Simulation summary

At the DFT (r2SCAN) level, o-MAX ScMo2AlC2 shows a superconducting energy gap of 0.57 meV, a relative spread of the superconducting gap of 49 %, a superconducting London penetration depth of 91 nm, a coherence length in the superconducting state of 61 nm, an electronic heat capacity coefficient renormalised by electron-phonon coupling of 12 mJ/(K² mol of formula units) and a density of states at the Fermi level for both spins of 0.52 per eV per atom.